O3-NaTiS$_2$
functional: r²SCAN
volume of the conventional unit cell (hexagonal axes): 221.8 Å³
number of formula units Z: 3

hexagonal RhRu$_3$ [P$\bar{6}$m2, No. 187]
functional: r²SCAN
cell volume V: 54.19 Å³
number of formula units Z: 1
volume per atom: 13.55 Å³

InHf3N5 [C2/m]
functional: r²SCAN
cell volume V: 475.9 Å³
number of atoms in the cell: 36

orthorhombic Cr$_2$O [Pbcn, No. 60]
functional: HSE06
unit cell volume (12 atoms): 113.3 Å³

trigonal SrCd$_2$PSb [P3m1, No. 156]
functional: LDA
unit cell volume (5 atoms): 125.7 Å³
volume per atom: 25.14 Å³

cubic Sr$_4$TaV$_3$O$_{12}$ [Im$\bar{3}$m, No. 229]
functional: r²SCAN
unit cell volume (40 atoms): 476.0 Å³

trigonal MgZnTe$_2$ [P3m1, No. 156]
functional: PBE+D3(BJ)
unit cell volume: 243.4 Å³
number of formula units Z: 2

Ca3MgIn2 [Cmmm]
functional: r²SCAN
unit-cell volume: 347.8 Å³
number of formula units Z: 2
volume per atom: 28.98 Å³

rhombohedral Sc$_2$SnAs [R$\bar{3}$m, No. 166]
functional: MS-PBEl
unit cell volume (hexagonal axes): 275.0 Å³
number of formula units Z: 3

monoclinic ZrTi$_2$V$_6$ [C2/m, No. 12]
functional: SOGGA11
unit cell volume: 288.4 Å³
number of atoms in the cell: 18

monoclinic Pb$_5$S$_3$Se$_2$ [C2/m, No. 12]
functional: PET-OMat-S (machine-learned potential)
unit cell volume: 564.7 Å³
number of formula units Z: 2

orthorhombic Ag$_3$Sb [Pmmn, No. 59]
functional: PET-OMat-S (machine-learned potential)
volume of the unit cell (Z = 2): 158.5 Å³

orthorhombic ZrTaSi$_2$ [Pmc2$_1$, No. 26]
functional: r²SCAN
volume of the unit cell: 261.2 Å³
number of atoms in the cell: 16

CrB-type SrSi [Cmcm]
functional: LDA
cell volume V: 208.3 Å³
number of atoms in the cell: 8
volume per atom: 26.04 Å³

tetragonal Fe$_3$Te [P4/nmm, No. 129]
functional: PBEsol
conventional cell volume (8 atoms): 123.6 Å³
volume per atom: 15.45 Å³

As5Te7I [Cm]
functional: r²SCAN+D3
unit cell volume: 789.4 Å³
number of atoms in the cell: 26